r²SCAN predicts that YLi5O4 (Pmmn) has a ΔEf of -2.3 eV/atom.
r²SCAN gives CuSi4P3 (Pmm2) a density of 3.03 g/cc, a decomposition energy ΔEd (compound minus competing phases) of 18 meV/atom, an atomisation energy per atom of 4.28 eV/atom and a N(EF) of 0.06 per eV per atom.
r²SCAN+rVV10 predicts that Cs2AgAuCl6 (I4/mmm) (remark: or more) has a heaviest principal electron mass of 50 m_0 and a max(me*, mh*) over all directions of 50 m_0.
GGA-PBE predicts that RhAsO (Pca21) (element: As) has an As EFG Vzz of 23.38 10²¹ V/m², an EFG asymmetry parameter η at As of 0.16, a nuclear quadrupole coupling constant (NQCC) of ⁷⁵As of 175.8 MHz and an As-75 NQR line position of 88.3 MHz.